Computed values

[DFT-LDA] AgNO3 (R3m, rhombohedral): unit cell volume (hexagonal axes) = 166.3 Å³, number of atoms in the cell = 15
[BEEF-vdW] Nb2Ru (I4/mmm): unit cell volume (6 atoms) = 100.7 Å³
[GGA-PBE] NiW3B3 (Cmcm, orthorhombic): cell volume V (Z = 4) = 292.3 Å³, volume per atom = 10.44 Å³
[GGA-PBEsol] Cr2NbTa3N6 (P3, trigonal): cell volume = 126.5 Å³, number of atoms in the cell = 12, volume per atom = 10.54 Å³